Simulation summary

Compound, Symmetry, Functional, Remark, Result
Ca3In, Pm-3m, PBEsol, -, magnetic moment 0.00 μB/formula unit
FeCaCsTe₃, "Cmcm, #63", r2SCAN, -, net magnetic moment 0.00 μB per formula unit
CdY₄Cl₁₂, "C2/m, #12", r2SCAN+rVV10, -, magnetic moment 0.00 μB per formula unit
CdCuO2, I-42d, PBEsol+SOC, another spin order may be lower, net magnetic moment 0.90 μB/formula unit
Mn₂HfBa₃O₉, "P3m1, #156", rSCAN, -, M_tot per f.u. 0.00 Bohr magnetons
NpBi₂Na₃Se₆, "C2/m, #12", r2SCAN+rVV10, -, magnetic moment 0.00 μB/formula unit
Ti₂RbO₂F₅, "Pmm2, #25", r2SCAN, -, net magnetic moment 0.00 μB per formula unit
Fe2CoPd3, P4/mmm, vdW-DF-C09, -, magnetic moment per formula unit 8.87 μB
PaOBr₃, "C2/m, #12", r2SCAN+rVV10, -, magnetic moment 0.00 μB per formula unit
Ti3Ir, Fm-3m, r2SCAN+D3(BJ)-ATM, not the ground state, net magnetic moment 2.77 μB/formula unit
Fe₂Ca₃Si₃O₁₂, "Ia-3d, #230", HSEsol, in its own antiferromagnetic order, magnetic moment 0.00 μB per formula unit
Ru₅W₃B₂, "P4/mbm, #127", r2SCAN+rVV10, -, M_tot per f.u. 0.00 Bohr magnetons
NpTh₂BaN₅, "Immm, #71", r2SCAN, -, net moment per formula unit 0.00 μB
MgCa₂TeO₆, "P-1, #2", HSE06, -, total magnetization 0.00 μB per formula unit
AlTi₃C₂ MAX phase, -, r2SCAN, -, total magnetic moment per formula unit 0.00 μB
CuEu₂H₆, "P-3m1, #164", r2SCAN, another spin order may be lower, total magnetic moment 13.29 μB per formula unit
W₂Cl₇, "P4₂/mmc, #131", r2SCAN+U+rVV10, -, net moment 0.00 μB/formula unit
In₂NiSb₃, "C2/c, #15", r2SCAN, -, total magnetic moment 0.00 μB per formula unit
Au₄Pd₃Mn, "Immm, #71", PBEsol, another spin order may be lower, magnetic moment 4.52 μB per formula unit
MoIn₂RbF₈, "C2/m, #12", r2SCAN+U, -, total spin moment 3.0 μB per formula unit
MoSnMn₂O₇, "Cm, #8", LDA, another spin order may be lower, M_tot per f.u. 10.00 Bohr magnetons
Ti₃Au₄O₈, "R-3m, #166", r2SCAN, -, magnetic moment per formula unit 0.00 μB
CuF2, Pnnm, r2SCAN+rVV10, -, total magnetic moment per formula unit 1.00 μB
KBrF4, P4/mmm, PBE0, -, net magnetic moment 0.00 μB per formula unit